Calculated properties

Tl2SrCdCl6 (No. 148)
functional: r2SCAN+rVV10
enthalpy of formation: -1.76 eV per atom